When Sn4C3Ge in P3m1 is calculated with rev-vdW-DF2, the volume of the conventional unit cell is 152.1 Å³ and the number of atoms in the cell is 8.